First-principles data

Calculations on monoclinic ordered In$_{0.8}$Al$_{0.1}$Ga$_{0.1}$As (Pm) with PET-MAD-S 1.6 (machine-learned potential) yield a conventional cell volume of 545.7 Å³ and a number of atoms in the cell of 20.

Calculations on L12 ZrAl$_{3}$ with r²SCAN yield a volume of the unit cell of 68.20 Å³ and a number of atoms in the cell of 4.

With HSE06+D3, we obtain for Sb2Se2Te (R-3m) a unit cell volume (hexagonal axes) of 430.2 Å³ and a number of formula units Z of 3.

With PBEsol, we obtain for CoGeSTe (Cm) a unit cell volume of 303.6 Å³ and a number of atoms in the cell of 16.

With r²SCAN, we obtain for tetragonal YbNi$_{2}$Si$_{2}$ (I4/mmm) a volume of the unit cell of 146.6 Å³, a number of formula units Z of 2 and a volume per atom of 14.66 Å³.

Calculations on CsHg3 (P63/mmc) with r2SCAN+rVV10 yield a unit cell volume of 277.5 Å³ and a number of atoms in the cell of 8.

Calculations on CeBN (Cmcm) with r²SCAN yield a unit cell volume (Z = 4) of 152.3 Å³ and a volume per atom of 12.69 Å³.

Calculations on tetragonal SbBN$_{2}$ (P-4m2) with SCAN yield a cell volume V of 41.52 Å³ and a number of atoms in the cell of 4.

Calculations on cubic RhLiCu$_{4}$ (F-43m) with optB86b-vdW yield a conventional cell volume of 304.3 Å³ and a number of atoms in the cell of 24.

Calculations on orthorhombic Sr$_{3}$Ga$_{4}$ (Immm) with r²SCAN yield a volume of the unit cell (14 atoms) of 403.8 Å³ and a volume per atom of 28.84 Å³.

Calculations on hexagonal BaAuBi (P6$_{3}$/mmc) with RPBE yield a unit cell volume (6 atoms) of 210.9 Å³.

Calculations on trigonal WNbSe$_{2}$Te$_{2}$ (P3m1) with rev-vdW-DF2 yield a cell volume V of 142.2 Å³ and a number of atoms in the cell of 6.